Simulation summary

r²SCAN+rVV10 predicts that CdMgTe2 [R3m] has a unit cell volume (hexagonal axes) of 407.8 Å³ and a number of formula units Z of 3. PET-OMAD-S (machine-learned potential) predicts that AlInAsSb [Pmm2] has a unit cell volume (4 atoms) of 113.8 Å³. MACE-MPA-0 (machine-learned potential) predicts that MnVN2 [R-3m] has a unit cell volume (hexagonal axes) of 100.4 Å³ and a number of atoms in the cell of 12. r²SCAN+rVV10 gives In14Ni12RbCs [P-3m1] a conventional cell volume of 1122 Å³ and a number of formula units Z of 2. MACE-MPA-0 (machine-learned potential) predicts that SnNiLa3 [P6_3/mmc] has a volume of the unit cell (10 atoms) of 282.0 Å³ and a volume per atom of 28.20 Å³. r²SCAN+rVV10 predicts that MgHfPt2Sb2 [R3m] has a unit cell volume (hexagonal axes, Z = 3) of 377.8 Å³ and a volume per atom of 20.99 Å³. optB86b-vdW predicts that HgCd2S2Se [P3m1] has a cell volume V (Z = 1) of 161.4 Å³. GFN1-xTB (tight binding) predicts that Ga3InP3Sb [Pmm2] has a unit cell volume (8 atoms) of 194.5 Å³. r²SCAN+rVV10 predicts that AlMg3Te3Br3 [R3] has a volume of the conventional unit cell (hexagonal axes, Z = 3) of 1003 Å³. optB88-vdW gives ScV2N2Cl [P-6m2] a unit cell volume of 74.82 Å³ and a number of atoms in the cell of 6. r2SCAN gives Heusler SnPd2Sc a volume of the conventional unit cell (Z = 4) of 281.1 Å³. r2SCAN gives Sn4Zr3HfS16 [P2/m] a unit-cell volume of 571.4 Å³, a number of formula units Z of 1 and a volume per atom of 23.81 Å³. SevenNet-l3i5 (machine-learned potential) gives LiNbO3-type zinc metastannate [R3c] a unit-cell volume (hexagonal axes, 30 atoms) of 352.4 Å³ and a volume per atom of 11.75 Å³. PBE predicts that SbI3 (antimony triiodide) [R-3] has a unit cell volume (hexagonal axes) of 1184 Å³, a number of atoms in the cell of 24 and a volume per atom of 49.33 Å³. LDA predicts that AuPd [I41/amd] has a volume of the conventional unit cell (Z = 4) of 123.0 Å³ and a volume per atom of 15.38 Å³. WC gives Ga2Ni4YLa [P-6m2] a cell volume of 134.9 Å³, a number of atoms in the cell of 8 and a volume per atom of 16.86 Å³. HISS gives HfSeH2 [R3m] a conventional cell volume (hexagonal axes) of 142.2 Å³ and a number of formula units Z of 3. PBEsol gives NbTa5 [Pmm2] a unit cell volume of 107.7 Å³ and a number of atoms in the cell of 6. PBEsol predicts that K2CdBr3Cl [Cm] has a unit cell volume of 428.4 Å³, a number of atoms in the cell of 14 and a volume per atom of 30.60 Å³. WC gives La2CdCuSi2 [P-6m2] a volume of the conventional unit cell of 135.4 Å³ and a number of formula units Z of 1. r2SCAN predicts that BiAg3Pd4 [I4/mmm] has a conventional cell volume (16 atoms) of 272.2 Å³. r2SCAN gives Ti8CoIr7Rh8 [P2] a unit-cell volume (Z = 1) of 342.4 Å³. PET-OMat-S (machine-learned potential) predicts that GaNbTiC [P-6m2] has a unit cell volume of 114.0 Å³, a number of formula units Z of 2 and a volume per atom of 14.26 Å³. PBE predicts that PrMn4Co8 [I4/mmm] has a unit cell volume of 325.0 Å³ and a number of atoms in the cell of 26.